compound	space group	theory	ρ × λ parallel to the c axis [10⁻¹⁶ Ω m²]
BaCaZn	P4/mmm	r²SCAN	28.89